Calculations on the (102) surface plane of ordered In0.25Ga0.75As (I-42m) with RPBE yield a RPBE adsorption energy of H of 0.59 eV, an OH adsorption energy using the revised PBE functional of Hammer, Hansen and Nørskov of 0.76 eV and a RPBE-calculated ΔE_ads(H) − ΔE_ads(OH) of -0.17 eV. Calculations on the (012) surface plane of WMn3B4 (Pm) with RPBE yield a RPBE adsorption energy of H of -0.416 eV, a CO adsorption energy using the revised PBE functional of Hammer, Hansen and Nørskov of -1.36 eV and a RPBE-calculated ΔE_ads(H) − ΔE_ads(CO) of 0.95 eV.